First-principles data

Mn5Si3-type pentatitanium trisilicide / vdW-DF3-opt2 / spin magnetic moment μS on the titanium atom: 0.00 μ_B